Simulation summary

## Ti₂RuFe₂IrZn₂ (P4̄m2, tetragonal)
MACE-MPA-0 (machine-learned potential) results
unit cell volume (Z = 1): 109.2 Å³
volume per atom: 13.65 Å³

## NbPt₂Te₆ (C2/m, monoclinic)
vdW-DF-cx results
unit cell volume: 474.1 Å³
number of atoms in the cell: 18

## α-cristobalite SiO2 (P41212)
PET-OMat-S+D3(BJ) (machine-learned potential) results
unit cell volume: 166.7 Å³
number of atoms in the cell: 12
volume per atom: 13.89 Å³

## VTaO₄ (P4̄m2, tetragonal)
GGA-PBEsol results
unit cell volume: 58.84 Å³
number of atoms in the cell: 6
volume per atom: 9.806 Å³

## BaCe₂CoS₅ (I4/mcm, tetragonal)
r2SCAN meta-GGA results
unit cell volume: 844.2 Å³
number of atoms in the cell: 36

## LaMg₂Ag₂Sn₂ (R3̄m, rhombohedral)
r2SCAN meta-GGA results
unit cell volume (hexagonal axes): 487.8 Å³
number of atoms in the cell: 21

## zircon-type europium(III) arsenate
r2SCAN meta-GGA results
unit cell volume: 330.2 Å³
number of formula units Z: 4

## MgZnBr₄ (P2/m, monoclinic)
MACE-MPA-0+D3(BJ) (machine-learned potential) results
unit cell volume (6 atoms): 152.6 Å³

## NaKPdH₂ (I4mm, tetragonal)
GGA-PBEsol results
unit cell volume (Z = 2): 175.6 Å³
volume per atom: 17.56 Å³

## Hf2Zr2CN2 (R3m)
SevenNet-l3i5 (machine-learned potential) results
unit cell volume (hexagonal axes): 296.0 Å³
number of atoms in the cell: 21

## Cd₃Hg₂S₄Se (I4̄m2, tetragonal)
Stillinger-Weber (force field) results
unit cell volume (20 atoms): 510.6 Å³

## PbN₂I₂ (C2/m, monoclinic)
r2SCAN+rVV10 results
unit cell volume: 354.7 Å³
number of atoms in the cell: 10

## cubic ZrPt₃
GGA-PBEsol results
unit cell volume: 63.63 Å³
number of atoms in the cell: 4

## TiPdNiIn (F-43m)
HSE06 hybrid DFT results
unit cell volume: 243.7 Å³
number of atoms in the cell: 16
volume per atom: 15.23 Å³

## SnTe (P63/mmc)
GGA-PBEsol results
unit cell volume: 126.2 Å³
number of formula units Z: 2

## CsCP (R3m, rhombohedral)
GGA-PBEsol results
unit cell volume (hexagonal axes): 352.9 Å³
number of formula units Z: 3